Simulation summary

Zn9Cu4Mg11 (space group Cmmm, orthorhombic) was studied in DFT-r2SCAN, where its E_hull equals 96 meV/atom, its atomisation energy per atom equals 2.05 eV per atom, its electronic density of states at the Fermi level N(EF) equals 0.29 per eV per atom, its γ_bare equals 16.6 mJ/(mol K²) and its ρ equals 4.61 g/cm³.

Within DFT-r2SCAN, Hf2CoCu (space group P21/m) is found to have an E_hull of 62 meV/atom, an atomisation energy per atom of 5.57 eV per atom, an electronic density of states at the Fermi level N(EF) of 0.60 per eV per atom, a γ_bare of 5.68 mJ/(mol K²), a ρ of 12.25 g/cm³ and a formation energy with SOC of -0.241 eV per atom.